Computed values

RbAmPo2 (space group R-3m) was studied in r²SCAN+rVV10, where its Vzz(Rb) equals -2.60 ×10²¹ V/m², its electric field gradient asymmetry η at the rubidium nucleus equals 0.00, its magnitude of the Rb quadrupole coupling constant equals 8.38 MHz, its position of the highest-frequency peak in the rubidium NQR spectrum equals 4.19 MHz, its Vzz(Po) equals 3.66 ×10²¹ V/m² and its electric field gradient asymmetry η at the polonium nucleus equals 0.00.

ZrCrNi4 (space group F-43m) was studied in r²SCAN, where its Vzz(Zr) equals -0.34 ×10²¹ V/m², its electric field gradient asymmetry η at the zirconium nucleus equals 0.00, its magnitude of the Zr quadrupole coupling constant equals 1.45 MHz, its position of the highest-frequency peak in the zirconium NQR spectrum equals 0.434 MHz, its Vzz(Cr) equals -0.35 ×10²¹ V/m² and its electric field gradient asymmetry η at the chromium nucleus equals 0.40.

Li2C2 (space group Immm) was studied in r²SCAN, where its Vzz(Li) equals 0.065 ×10²¹ V/m², its electric field gradient asymmetry η at the lithium nucleus equals 0.04, its magnitude of the Li quadrupole coupling constant equals 0.063 MHz, its position of the highest-frequency peak in the lithium NQR spectrum equals 0.031 MHz, its Vzz(C) equals -6.80 ×10²¹ V/m² and its electric field gradient asymmetry η at the carbon nucleus equals 0.02.

CaRhAlSi2 (space group I-4m2) was studied in r²SCAN, where its Vzz(Ca) equals -0.02 ×10²¹ V/m², its Vzz(Rh) equals -0.96 ×10²¹ V/m², its electric field gradient asymmetry η at the rhodium nucleus equals 0.00, its Vzz(Al) equals -0.17 ×10²¹ V/m², its electric field gradient asymmetry η at the aluminum nucleus equals 0.00 and its magnitude of the Al quadrupole coupling constant equals 0.612 MHz.